DFT results

r2SCAN run on S4 Sr1 Y2 (space group I-42d, no. 122) finished: 4d-projected electron count per Y site in the occupied bands = 1.8, 3p-projected electron count per S site in the occupied bands = 4.9, occupied S 3p band centre relative to the VBM = -1.97 eV
r2SCAN+rVV10 run on Cs2Pm2PuS6 (space group C2/m) finished: VB1–VB2 splitting in the spin channel of the VBM = 0.21 eV